Ba$_2$SrWO$_6$ (C2/m, no. 12)
functional: PBE0
cell volume (20 atoms): 315.2 Å³

ZrAgGa (Amm2, no. 38)
functional: PET-OMat-S (machine-learned potential)
cell volume: 111.3 Å³
number of atoms in the cell: 6

IrWO$_5$ (Amm2, no. 38)
functional: SevenNet-l3i5 (machine-learned potential)
cell volume: 188.7 Å³
number of formula units Z: 2

ordered In$_{0.6}$Ga$_{0.4}$Sb (I$\bar{4}$m2, no. 119)
functional: DFT (PBEsol)
cell volume: 643.3 Å³
number of atoms in the cell: 20

ψ-Au$_3$In$_2$
functional: r2SCAN meta-GGA
cell volume: 106.0 Å³
number of atoms in the cell: 5

Y4ON3 (Pm-3m)
functional: r2SCAN meta-GGA
cell volume (8 atoms): 115.1 Å³

Sn3Si2GeN8 (Cm)
functional: DFT (PBEsol)
cell volume: 308.1 Å³
number of formula units Z: 2

Pd3Bi (Pmmn)
functional: r2SCAN meta-GGA
cell volume (8 atoms): 138.2 Å³
volume per atom: 17.28 Å³

geikielite (magnesium titanate)
functional: HSE06 hybrid DFT
cell volume (hexagonal axes, Z = 6): 305.4 Å³

Zr$_2$SnN (P6$_3$/mmc, no. 194)
functional: r2SCAN meta-GGA
cell volume (Z = 2): 138.4 Å³

NiGaSe$_2$ (Fdd2, no. 43)
functional: DFT (PBEsol)
cell volume: 660.2 Å³
number of atoms in the cell: 32
volume per atom: 20.63 Å³

NiCuIn (Imma, no. 74)
functional: SevenNet-0 (machine-learned potential)
cell volume: 200.2 Å³
number of formula units Z: 4

ZnLa$_5$S$_8$ (I$\bar{4}$, no. 82)
functional: r2SCAN meta-GGA
cell volume (28 atoms): 665.9 Å³
volume per atom: 23.78 Å³

NaHgF2 (R-3m)
functional: optB88-vdW
cell volume (hexagonal axes, Z = 3): 200.8 Å³
volume per atom: 16.73 Å³

Mn2FeB2 (P4/mbm)
functional: r2SCAN meta-GGA
cell volume (10 atoms): 89.30 Å³

Nb2Co3Si (P63/mmc)
functional: HSE12s
cell volume: 147.8 Å³
number of formula units Z: 2

Sr$_3$NF$_3$ (Pm$\bar{3}$m, no. 221)
functional: PET-OMAD-S (machine-learned potential)
cell volume (7 atoms): 133.0 Å³

KIrTe$_2$ (P$\bar{3}$m1, no. 164)
functional: SevenNet-0 (machine-learned potential)
cell volume (4 atoms): 117.2 Å³

ZnAl$_2$Se$_4$ (zinc aluminum selenide) (I$\bar{4}$2m, no. 121)
functional: DFT-LDA
cell volume: 321.6 Å³
number of atoms in the cell: 14
volume per atom: 22.97 Å³

zinc blende indium phosphide
functional: MACE-MPA-0 (machine-learned potential)
cell volume: 213.8 Å³
number of formula units Z: 4

ordered Ge$_{0.25}$Si$_{0.75}$ (P$\bar{4}$m2, no. 115)
functional: r2SCAN meta-GGA
cell volume: 82.89 Å³
number of atoms in the cell: 4

GaCu3 (Pm-3m)
functional: MACE-MPA-0 (machine-learned potential)
cell volume: 50.70 Å³
number of atoms in the cell: 4

TaMoN$_2$ (Imm2, no. 44)
functional: DFT (PBEsol)
cell volume: 163.5 Å³
number of formula units Z: 4

Hf$_2$TiSi$_2$ (C2/m, no. 12)
functional: HSE06 hybrid DFT
cell volume: 347.7 Å³
number of atoms in the cell: 20
volume per atom: 17.38 Å³

KGdZn$_6$V$_{16}$O$_{48}$ (P1, no. 1)
functional: r2SCAN meta-GGA
cell volume: 904.3 Å³
number of atoms in the cell: 72

BaSiGe (Amm2, no. 38)
functional: PET-OMAD-S (machine-learned potential)
cell volume: 156.4 Å³
number of atoms in the cell: 6

MnCo$_3$Ga$_2$ (P$\bar{3}$m1, no. 164)
functional: r2SCAN meta-GGA
cell volume (Z = 2): 139.0 Å³

Cd$_2$BeSe$_3$ (P3m1, no. 156)
functional: DFT (PBEsol)
cell volume (Z = 1): 145.8 Å³

orthorhombic CeCo4PdP3 (Cmcm)
functional: r2SCAN meta-GGA
cell volume: 501.1 Å³
number of formula units Z: 4
volume per atom: 13.92 Å³

InGa2N3 (Imm2)
functional: PET-OMAD-S (machine-learned potential)
cell volume (Z = 2): 151.6 Å³
volume per atom: 12.63 Å³

rock-salt TiN (Fm-3m)
functional: PET-OMat-S (machine-learned potential)
cell volume: 76.98 Å³
number of formula units Z: 4

Hf$_3$Rh$_6$ZnGa$_2$ (Immm, no. 71)
functional: r2SCAN meta-GGA
cell volume (Z = 2): 365.7 Å³